crystal	symmetry	functional	result
Tl2S	P-3m1	rMS-RPBEl	unit cell volume 105.9 Å³; number of formula units Z 1
Ca2CoIn8	P4/mmm	r2SCAN	unit cell volume 259.2 Å³; number of atoms in the cell 11; volume per atom 23.56 Å³
MoIrSiGe	Pmm2	PBE	unit cell volume 171.6 Å³; number of atoms in the cell 12
CaAlIn	I4/mmm	rMS-RPBEl	unit cell volume 313.5 Å³; number of formula units Z 4
Ta2C	Pbcn	PET-OMat-S (machine-learned potential)	unit cell volume 167.5 Å³; number of formula units Z 4; volume per atom 13.96 Å³
Mg3Ga	Cmcm	PET-OMat-S (machine-learned potential)	unit cell volume 337.0 Å³; number of formula units Z 4
ordered In0.5Ga0.25Al0.25As	Cm	LDA	unit cell volume 401.1 Å³; number of atoms in the cell 16
GaAlInBP4	Pm	PBEsol	unit cell volume 152.3 Å³; number of atoms in the cell 8
wurtzite InAs	P63mc	PBE+D3	unit cell volume (Z = 2) 114.8 Å³
L10 PdPt	P4/mmm	revPBE	unit cell volume 31.22 Å³; number of atoms in the cell 2; volume per atom 15.61 Å³
MgTlAs	P4/nmm	PET-OMAD-S (machine-learned potential)	unit cell volume 148.0 Å³; number of formula units Z 2; volume per atom 24.67 Å³
Pd12Ag6Hg14Cd15S10	P-4m2	r²SCAN+rVV10	unit cell volume (Z = 1) 1161 Å³
In3PNSb	Imm2	PBE	unit cell volume (Z = 2) 304.0 Å³
ordered Sn0.75Ge0.25Se	P4/mmm	PBEsol	unit cell volume (8 atoms) 200.2 Å³
Sc4O3SeS2	C2	PBE	unit cell volume 330.7 Å³; number of formula units Z 2
Sr3N2	Ia-3	r2SCAN	unit cell volume 1842 Å³; number of atoms in the cell 80
W4AlC	I422	PBEsol	unit cell volume 159.6 Å³; number of formula units Z 2
δ-Ni2Al3	P-3m1	revPBE	unit cell volume (5 atoms) 70.53 Å³
bixbyite-type Tl2O3	-	r2SCAN	unit cell volume 1193 Å³; number of formula units Z 16; volume per atom 14.91 Å³
C9H11NO3	P1	r²SCAN+D3(BJ)	unit cell volume 214.8 Å³; number of formula units Z 1; volume per atom 8.949 Å³
Mg2TiSn	P4/mmm	rSCAN	unit cell volume (4 atoms) 78.77 Å³
Nb4W8TaMo	Amm2	PBE	unit cell volume (28 atoms) 468.0 Å³
ZrWO4	Pc	PBEsol	unit cell volume (12 atoms) 130.7 Å³
In4C3	R-3m	PBEsol	unit cell volume (hexagonal axes) 350.9 Å³; number of formula units Z 3
Mg3AlGaO6	R3m	PBEsol	unit cell volume (hexagonal axes, 33 atoms) 358.6 Å³
LaCu2Ga	P63/mmc	r2SCAN	unit cell volume 156.1 Å³; number of formula units Z 2
NaMgBi	P4/nmm	HSEsol	unit cell volume (Z = 2) 170.0 Å³; volume per atom 28.33 Å³
NaLiBaSn	F-43m	r2SCAN	unit cell volume (16 atoms) 450.9 Å³
CaReO3	P-1	r2SCAN	unit cell volume (10 atoms) 124.2 Å³
TlInAsBr	Fmmm	PET-OMat-S (machine-learned potential)	unit cell volume 988.1 Å³; number of formula units Z 8
NaSbOSe	R3m	SevenNet-0 (machine-learned potential)	unit cell volume (hexagonal axes) 236.2 Å³; number of formula units Z 3
ScPaTe4	C2/m	r²SCAN+rVV10	unit cell volume (Z = 2) 412.0 Å³